{"compound": "CdAlSiAs3", "space_group": "P21, no. 4", "method": "DFT-r2SCAN", "total magnetic moment [μB/formula unit]": 0.00}
{"compound": "DyWB4", "space_group": "Pbam, no. 55", "method": "DFT-HSE06", "remark": "4f moments left out", "magnetic moment [μB/formula unit]": 0.00}